First-principles data

Task: estimate the r²SCAN result for CaHfTaIr2 [I-4m2].
Answer: field gradient Vzz (Ca) 1.70 ×10²¹ V/m², field gradient's asymmetry (Ca) 0.00, quadrupole coupling size (Ca) 1.68 MHz, highest NQR line (Ca) 0.360 MHz and field gradient's asymmetry (Hf) 0.00

Q: What does r2SCAN+rVV10 give for monoclinic CuTeSe<sub>4</sub> [No. 13]?
A: The field gradient Vzz (Cu) is 3.51 ×10²¹ V/m², the field gradient's asymmetry (Cu) is 0.32, the quadrupole coupling size (Cu) is 18.7 MHz, the highest NQR line (Cu) is 9.50 MHz, the field gradient Vzz (Te) is -71.2 ×10²¹ V/m² and the field gradient's asymmetry (Te) is 0.12.

Q: What does r²SCAN give for orthorhombic IrHfSc [No. 62]?
A: The field gradient Vzz (Sc) is -1.58 ×10²¹ V/m², the field gradient's asymmetry (Sc) is 0.15, the quadrupole coupling size (Sc) is 8.42 MHz, the highest NQR line (Sc) is 1.80 MHz, the field gradient Vzz (Hf) is 6.58 ×10²¹ V/m² and the field gradient's asymmetry (Hf) is 0.77.

Q: What does r²SCAN give for Ca3RuGa3Ge2 [P-62m]?
A: The field gradient Vzz (Ca) is 1.21 ×10²¹ V/m², the field gradient's asymmetry (Ca) is 0.66, the quadrupole coupling size (Ca) is 1.19 MHz, the highest NQR line (Ca) is 0.244 MHz, the field gradient Vzz (Ru) is -11.6 ×10²¹ V/m² and the field gradient's asymmetry (Ru) is 0.00.

Task: estimate the r2SCAN+rVV10 result for trigonal La<sub>2</sub>Na<sub>4</sub>Br<sub>9</sub> [No. 165].
Answer: field gradient Vzz (La) -2.43 ×10²¹ V/m², field gradient's asymmetry (La) 0.00, quadrupole coupling size (La) 12.1 MHz and highest NQR line (La) 2.59 MHz

Task: estimate the r2SCAN+rVV10 result for rhombohedral MgRb<sub>4</sub>Br<sub>6</sub> [No. 167].
Answer: field gradient Vzz (Mg) -0.021 ×10²¹ V/m², field gradient's asymmetry (Mg) 0.00, quadrupole coupling size (Mg) 0.099 MHz, highest NQR line (Mg) 0.030 MHz, field gradient Vzz (Br) 9.89 ×10²¹ V/m² and field gradient's asymmetry (Br) 0.26

Task: estimate the r²SCAN result for hexagonal K<sub>2</sub>Cs [No. 194].
Answer: field gradient Vzz (Cs) -0.34 ×10²¹ V/m², field gradient's asymmetry (Cs) 0.00, quadrupole coupling size (Cs) 0.028 MHz and highest NQR line (Cs) 0.006 MHz

Task: estimate the r²SCAN result for tetragonal Ni<sub>4</sub>NbTi<sub>4</sub>P<sub>4</sub> [No. 87].
Answer: field gradient Vzz (P) 0.58 ×10²¹ V/m² and field gradient's asymmetry (P) 0.04